DFT results

When a K$_\text{i}$ center in orthorhombic MgHg$_{2}$Se$_{2}$S in Cmc2$_{1}$ is calculated with r²SCAN+rVV10, the ΔV on adding one K atom is 30.2 Å³ and the change in the cell's net magnetic moment due to a single potassium interstitial is 0.00 μB.